Calculated properties

According to r²SCAN+rVV10, K₂AgSbBr₆ (space group P2₁/c) has a unit cell volume of 624.2 Å³, a number of atoms in the cell of 20 and a volume per atom of 31.21 Å³. At the MACE-MPA-0+D3(BJ) (machine-learned potential) level, In₃Ga₂AlSb₆ (space group Cm) shows a unit cell volume of 759.6 Å³ and a number of atoms in the cell of 24. At the MACE-MPA-0+D3(BJ) (machine-learned potential) level, CuS₂C₂O₆F₆ (space group P1̄) shows a unit cell volume of 231.6 Å³, a number of formula units Z of 1 and a volume per atom of 13.62 Å³. At the r²SCAN+rVV10 level, Rb4Ge(P2S6)2 (space group C2/c) shows a unit cell volume of 2253 Å³ and a number of atoms in the cell of 84. At the r²SCAN+SOC level, tysonite-type BiF₃ shows a unit cell volume of 308.5 Å³, a number of atoms in the cell of 24 and a volume per atom of 12.86 Å³. According to EAM (force field), WPt₈ (space group I4/mmm) has a unit cell volume (Z = 2) of 276.2 Å³. According to DFT-PBE, Li2ZnTiO4 (space group P-6m2) has a unit cell volume of 86.37 Å³ and a number of atoms in the cell of 8. According to DFT (LDA), Co (space group Fm3̄m) has a unit cell volume (4 atoms) of 40.05 Å³. According to DFT (LDA), SrAlSiH (space group P3m1) has a unit cell volume (4 atoms) of 71.46 Å³ and a volume per atom of 17.87 Å³. At the MACE-MPA-0 (machine-learned potential) level, DyCoSi₃ (space group I4mm) shows a unit cell volume (10 atoms) of 157.5 Å³. At the vdW-DF3-opt1 level, MgAg2GeSe4 (space group I-4) shows a unit cell volume (Z = 2) of 403.0 Å³. According to DFT-r2SCAN, TiAgGe₂ (space group P4/nmm) has a unit cell volume of 132.4 Å³, a number of atoms in the cell of 8 and a volume per atom of 16.55 Å³. According to DFT-PBEsol, Sr₂PtZn (space group R3m) has a unit cell volume (hexagonal axes) of 383.0 Å³ and a number of atoms in the cell of 12. At the SevenNet-0+D3(BJ) (machine-learned potential) level, rocksalt SrO (space group Fm3̄m) shows a unit cell volume of 137.6 Å³ and a number of formula units Z of 4. At the BEEF-vdW level, KSbO₂ (space group C2/c) shows a unit cell volume of 324.7 Å³, a number of formula units Z of 4 and a volume per atom of 20.29 Å³. According to DFT-r2SCAN, Cd₄SnSe₂Te₃ (space group Imm2) has a unit cell volume of 535.4 Å³ and a number of atoms in the cell of 20. At the r²SCAN+rVV10 level, CsCl-type LiAu (space group Pm-3m) shows a unit cell volume of 29.27 Å³, a number of atoms in the cell of 2 and a volume per atom of 14.63 Å³. At the HSE06+D3(BJ) level, 1T-TiS2 (space group P-3m1) shows a unit cell volume of 53.72 Å³ and a number of formula units Z of 1. At the DFT-r2SCAN level, LuInF₆ (space group P2₁/m) shows a unit cell volume of 185.4 Å³, a number of formula units Z of 2 and a volume per atom of 11.59 Å³. According to AM05, ordered SnS₀.₂₅Se₀.₂₅Te₀.₅ (space group R3̄m) has a unit cell volume (hexagonal axes, 24 atoms) of 672.1 Å³. At the DFT-r2SCAN level, Ti3Ni4Si4 (space group Immm) shows a unit cell volume of 281.6 Å³ and a number of atoms in the cell of 22. According to DFT-r2SCAN, hexagonal CdTe has a unit cell volume (Z = 2) of 141.2 Å³ and a volume per atom of 35.29 Å³. According to r²SCAN+rVV10, gamma-CuI has a unit cell volume (8 atoms) of 213.9 Å³. According to r²SCAN+rVV10, KMgAlF₆ (space group Imma) has a unit cell volume (36 atoms) of 481.7 Å³ and a volume per atom of 13.38 Å³. According to DFT (LDA), EuBiW₂O₉ (space group Pnma) has a unit cell volume of 701.5 Å³ and a number of atoms in the cell of 52. According to r²SCAN+U, MnGe(BO₃)₂ (space group R3̄) has a unit cell volume (hexagonal axes) of 276.0 Å³ and a number of atoms in the cell of 30. At the DFT-r2SCAN level, MgPd₄Bi (space group C2/m) shows a unit cell volume of 202.3 Å³, a number of atoms in the cell of 12 and a volume per atom of 16.86 Å³. According to HSEsol, Au₄CuSn₄ (space group I4̄2m) has a unit cell volume of 383.1 Å³, a number of formula units Z of 2 and a volume per atom of 21.28 Å³. According to DFT-PBE, KLaZr2O6 (space group Pmma) has a unit cell volume (20 atoms) of 284.3 Å³. According to r²SCAN+rVV10, In2SiS5 (space group P21/c) has a unit cell volume of 765.4 Å³, a number of atoms in the cell of 32 and a volume per atom of 23.92 Å³. According to DFT-HSE06, SrBeGeO₄ (space group Cc) has a unit cell volume (28 atoms) of 355.3 Å³. According to PBE+D3, Ga₆N₅P (space group P3m1) has a unit cell volume of 154.1 Å³ and a number of atoms in the cell of 12.